Within PET-OMat-S (machine-learned potential), Y3Sc2InN6 (P3m1) is found to have a cell volume V (Z = 1) of 160.3 Å³.
ordered W0.5Mo0.5O3 (Pm) was studied in rev-vdW-DF2, where its unit cell volume equals 101.8 Å³, its number of atoms in the cell equals 8 and its volume per atom equals 12.73 Å³.
Within PET-OMat-S (machine-learned potential), SnGe15 (P3m1) is found to have a volume of the unit cell of 395.8 Å³ and a number of formula units Z of 1.
In3GaSb4 (P-43m) was studied in MACE-MPA-0 (machine-learned potential), where its volume of the conventional unit cell equals 275.4 Å³ and its number of formula units Z equals 1.
Within r2SCAN meta-GGA, CsRbInBr5 (Pmmm) is found to have a volume of the unit cell of 323.7 Å³ and a number of formula units Z of 1.
SrLaAgS3 (C2/m) was studied in MS-B86bl, where its unit-cell volume (Z = 4) equals 616.6 Å³.
Sr2BiNbO6 (Pmm2) was studied in GGA-PBEsol, where its unit-cell volume (10 atoms) equals 166.6 Å³.
Fe4Pt (I4/m) was studied in EAM (force field), where its conventional cell volume equals 115.1 Å³, its number of formula units Z equals 2 and its volume per atom equals 11.51 Å³.
Within r2SCAN meta-GGA, La6Fe (Pnma) is found to have a unit cell volume of 985.6 Å³, a number of formula units Z of 4 and a volume per atom of 35.20 Å³.
Within r2SCAN meta-GGA, HoMo6Se8 (R-3) is found to have a unit cell volume (hexagonal axes, Z = 3) of 921.6 Å³ and a volume per atom of 20.48 Å³.
Ge5Sb3 (Pm-3m) was studied in LAK, where its cell volume equals 196.0 Å³ and its number of formula units Z equals 1.
TiAuZn2 (P4/mmm) was studied in MACE-MPA-0 (machine-learned potential), where its volume of the unit cell (Z = 1) equals 63.99 Å³ and its volume per atom equals 16.00 Å³.
Within PET-OMat-S (machine-learned potential), CsKHf2Te4 (Pm) is found to have a unit cell volume of 266.9 Å³ and a number of atoms in the cell of 8.
Within r2SCAN+D3(BJ), cubic RbZnF3 is found to have a unit cell volume (Z = 1) of 68.58 Å³.
Within GGA-PBEsol, Nb5AlSn2 (I4/mcm) is found to have a cell volume V (32 atoms) of 577.8 Å³.
Within vdW-DF-C09, OsB (Immm) is found to have a cell volume (Z = 4) of 84.34 Å³ and a volume per atom of 10.54 Å³.